DFT results

Q: What does r²SCAN+SOC give for holes in the valence band of tellurium dioxide (TeO2) [Ima2]?
A: The highest power factor over relaxation time (300 K) is 17 ×10¹⁰ W/(m K² s), the highest power factor over relaxation time (600 K) is 29 ×10¹⁰ W/(m K² s) and the highest power factor over relaxation time (900 K) is 36 ×10¹⁰ W/(m K² s).

Task: estimate the r²SCAN+SOC result for conduction-band electrons in SrGaAlS4 [P4/nbm].
Answer: highest power factor over relaxation time (with a coefficient of at least 100 microvolt per K, 300 K) 2.8 ×10¹⁰ W/(m K² s), highest power factor over relaxation time (with a coefficient of at least 100 microvolt per K, 600 K) 8.1 ×10¹⁰ W/(m K² s) and highest power factor over relaxation time (with a coefficient of at least 100 microvolt per K, 900 K) 20 ×10¹⁰ W/(m K² s)

Task: estimate the HSE06+SOC result for conduction-band electrons in PdSiSe3 [C2/m].
Answer: highest power factor over relaxation time (300 K) 7.1 ×10¹⁰ W/(m K² s), highest power factor over relaxation time (600 K) 22 ×10¹⁰ W/(m K² s) and highest power factor over relaxation time (900 K) 39 ×10¹⁰ W/(m K² s)

Task: estimate the HSE06+SOC result for conduction-band electrons in BaCuAs [P-6m2].
Answer: highest power factor over relaxation time (300 K) 49 ×10¹⁰ W/(m K² s), highest power factor over relaxation time (600 K) 91 ×10¹⁰ W/(m K² s) and highest power factor over relaxation time (900 K) 120 ×10¹⁰ W/(m K² s)

Q: What does HSE06+SOC give for holes in the valence band of BaAgSeF [P4/nmm]?
A: The highest power factor over relaxation time (300 K) is 5.6 ×10¹⁰ W/(m K² s), the highest power factor over relaxation time (600 K) is 16 ×10¹⁰ W/(m K² s) and the highest power factor over relaxation time (900 K) is 27 ×10¹⁰ W/(m K² s).

Task: estimate the r²SCAN+SOC result for holes in the valence band of alpha-Na2MgPb (remark: The undoped crystal's own electrons and holes change the coefficient by 10 μV/K or more up to 10²⁰ per cm³ at 300 K, up to 10²⁰ at 600 K and up to 10²⁰ at 900 K, and the second set's often at heavier doping and lower temperature too. Those values, of which some even have their sign reversed, hang on the overlap, and on giving electrons and holes the same relaxation time. r2SCAN can close a real gap. HSE06 gives these bands no gap).
Answer: highest power factor over relaxation time (300 K) 1.7 ×10¹⁰ W/(m K² s), highest power factor over relaxation time (600 K) 6.1 ×10¹⁰ W/(m K² s) and highest power factor over relaxation time (900 K) 12 ×10¹⁰ W/(m K² s)

Q: What does r²SCAN+SOC give for holes in Sr6SeS5 [C2/m]?
A: The highest power factor over relaxation time (300 K) is 8.8 ×10¹⁰ W/(m K² s), the highest power factor over relaxation time (600 K) is 27 ×10¹⁰ W/(m K² s) and the highest power factor over relaxation time (900 K) is 41 ×10¹⁰ W/(m K² s).

Task: estimate the HSE06+SOC result for electrons in HfPdSi [Pnma].
Answer: highest power factor over relaxation time (300 K) 3.1 ×10¹⁰ W/(m K² s), highest power factor over relaxation time (600 K) 12 ×10¹⁰ W/(m K² s) and highest power factor over relaxation time (900 K) 25 ×10¹⁰ W/(m K² s)

Q: What does r²SCAN+SOC give for conduction-band electrons in AsSeS [C2/m] (remark: The undoped crystal's own electrons and holes change the coefficient by 10 μV/K or more up to 10¹⁹ per cm³ at 600 K and up to 10²⁰ at 900 K, and the second set's often at heavier doping and lower temperature too. Those values hang on the gap, and on giving electrons and holes the same relaxation time. r2SCAN usually makes a gap too narrow. HSE06 gives these bands a gap of 0.69 eV)?
A: The highest power factor over relaxation time (300 K) is 6.2 ×10¹⁰ W/(m K² s), the highest power factor over relaxation time (600 K) is 20 ×10¹⁰ W/(m K² s) and the highest power factor over relaxation time (900 K) is 38 ×10¹⁰ W/(m K² s).

Task: estimate the r²SCAN+SOC result for holes in In2GeSe [I-42d] (remark: The undoped crystal's own electrons and holes change the coefficient by 10 μV/K or more up to 10¹⁸ per cm³ at 300 K, up to 10¹⁹ at 600 K and up to 10²⁰ at 900 K, and the second set's often at heavier doping and lower temperature too. Those values, of which some even have their sign reversed, hang on the gap, and on giving electrons and holes the same relaxation time. r2SCAN usually makes a gap too narrow. HSE06 gives these bands a gap of 0.43 eV).
Answer: highest power factor over relaxation time (300 K) 16 ×10¹⁰ W/(m K² s), highest power factor over relaxation time (600 K) 43 ×10¹⁰ W/(m K² s) and highest power factor over relaxation time (900 K) 64 ×10¹⁰ W/(m K² s)

Q: What does HSE06+SOC give for conduction-band electrons in LiScSiO4 [Pnma]?
A: The highest power factor over relaxation time (with a coefficient of at least 100 microvolt per K, 300 K) is 8.0 ×10¹⁰ W/(m K² s).

Q: What does r²SCAN+SOC give for holes in the valence band of Cu2CdSiSe3S [Cm] (remark: The undoped crystal's own electrons and holes change the coefficient by 10 μV/K or more up to 10¹⁸ per cm³ at 900 K, and the second set's often at heavier doping and lower temperature too. Those values hang on the gap, and on giving electrons and holes the same relaxation time. r2SCAN usually makes a gap too narrow. HSE06 gives these bands a gap of 1.64 eV)?
A: The highest power factor over relaxation time (300 K) is 21 ×10¹⁰ W/(m K² s), the highest power factor over relaxation time (600 K) is 58 ×10¹⁰ W/(m K² s) and the highest power factor over relaxation time (900 K) is 81 ×10¹⁰ W/(m K² s).

Task: estimate the HSE06+SOC result for conduction-band electrons in barium trisulfide (BaS3) [P21212].
Answer: highest power factor over relaxation time (with a coefficient of at least 100 microvolt per K, 900 K) 25 ×10¹⁰ W/(m K² s)

Task: estimate the r²SCAN+SOC result for holes in CuAlTe2 [Pm] (remark: The undoped crystal's own electrons and holes change the coefficient by 10 μV/K or more up to 10¹⁸ per cm³ at 900 K, and the second set's often at heavier doping and lower temperature too. Those values hang on the gap, and on giving electrons and holes the same relaxation time. r2SCAN usually makes a gap too narrow. HSE06 gives these bands a gap of 1.30 eV).
Answer: highest power factor over relaxation time (with a coefficient of at least 100 microvolt per K, 300 K) 4.1 ×10¹⁰ W/(m K² s) and highest power factor over relaxation time (with a coefficient of at least 100 microvolt per K, 600 K) 24 ×10¹⁰ W/(m K² s)

Task: estimate the r²SCAN+SOC result for conduction-band electrons in Hf2Se3S [P-3m1] (remark: The undoped crystal's own electrons and holes change the coefficient by 10 μV/K or more up to 10¹⁸ per cm³ at 600 K and up to 10¹⁹ at 900 K, and the second set's often at heavier doping and lower temperature too. Those values hang on the gap, and on giving electrons and holes the same relaxation time. r2SCAN usually makes a gap too narrow. HSE06 gives these bands a gap of 1.05 eV).
Answer: highest power factor over relaxation time (300 K) 14 ×10¹⁰ W/(m K² s), highest power factor over relaxation time (600 K) 47 ×10¹⁰ W/(m K² s) and highest power factor over relaxation time (900 K) 83 ×10¹⁰ W/(m K² s)

Task: estimate the r²SCAN+SOC result for holes in the valence band of MgAl2Se4 [I-4].
Answer: highest power factor over relaxation time (300 K) 20 ×10¹⁰ W/(m K² s), highest power factor over relaxation time (600 K) 33 ×10¹⁰ W/(m K² s) and highest power factor over relaxation time (900 K) 38 ×10¹⁰ W/(m K² s)

Task: estimate the r²SCAN+SOC result for holes in the valence band of lithium aluminum selenide (LiAlSe2) [Pna21].
Answer: highest power factor over relaxation time (300 K) 6.5 ×10¹⁰ W/(m K² s) and highest power factor over relaxation time (600 K) 14 ×10¹⁰ W/(m K² s)

Q: What does HSE06+SOC give for holes in Mg3TiO2(BO3)2 [Pmc21] (remark: The holes are so heavy that they may hop rather than move in bands, which the calculation assumes)?
A: The highest power factor over relaxation time (300 K) is 11 ×10¹⁰ W/(m K² s), the highest power factor over relaxation time (600 K) is 12 ×10¹⁰ W/(m K² s) and the highest power factor over relaxation time (900 K) is 11 ×10¹⁰ W/(m K² s).

Task: estimate the HSE06+SOC result for conduction-band electrons in strontium metatantalate (SrTa2O6) [C2/m].
Answer: highest power factor over relaxation time (with a coefficient of at least 100 microvolt per K, 300 K) 8.1 ×10¹⁰ W/(m K² s)

Q: What does r²SCAN+SOC give for electrons in CuSbS3 [R-3] (remark: The undoped crystal's own electrons and holes change the coefficient by 10 μV/K or more up to 10¹⁹ per cm³ at 600 K and up to 10²⁰ at 900 K, and the second set's often at heavier doping and lower temperature too. Those values hang on the gap, and on giving electrons and holes the same relaxation time. r2SCAN usually makes a gap too narrow. HSE06 gives these bands a gap of 0.86 eV)?
A: The highest power factor over relaxation time (300 K) is 5.2 ×10¹⁰ W/(m K² s), the highest power factor over relaxation time (600 K) is 13 ×10¹⁰ W/(m K² s) and the highest power factor over relaxation time (900 K) is 19 ×10¹⁰ W/(m K² s).

Q: What does HSE06+SOC give for holes in the valence band of yavapaiite-type BaGe(PO4)2 [C2/m]?
A: The highest power factor over relaxation time (300 K) is 15 ×10¹⁰ W/(m K² s), the highest power factor over relaxation time (600 K) is 26 ×10¹⁰ W/(m K² s) and the highest power factor over relaxation time (900 K) is 32 ×10¹⁰ W/(m K² s).

Q: What does r²SCAN+SOC give for electrons in CuPO3 [R-3]?
A: The highest power factor over relaxation time (300 K) is 3.9 ×10¹⁰ W/(m K² s), the highest power factor over relaxation time (600 K) is 9.9 ×10¹⁰ W/(m K² s) and the highest power factor over relaxation time (900 K) is 15 ×10¹⁰ W/(m K² s).

Q: What does HSE06+SOC give for conduction-band electrons in beta-magnesium silver antimonide [P4/nmm]?
A: The highest power factor over relaxation time (300 K) is 0.24 ×10¹⁰ W/(m K² s), the highest power factor over relaxation time (600 K) is 1.8 ×10¹⁰ W/(m K² s) and the highest power factor over relaxation time (900 K) is 4.5 ×10¹⁰ W/(m K² s).

Q: What does HSE06+SOC give for conduction-band electrons in antifluorite rubidium monoxide [Fm-3m]?
A: The highest power factor over relaxation time (300 K) is 2.5 ×10¹⁰ W/(m K² s), the highest power factor over relaxation time (600 K) is 7.0 ×10¹⁰ W/(m K² s) and the highest power factor over relaxation time (900 K) is 13 ×10¹⁰ W/(m K² s).